Simulation summary

When orthorhombic BaSrPb2O6 (space group Pmma) (33% unlike-species pairs, Pmma ordering) is calculated with PBEsol, the volume is 15 Å³/atom.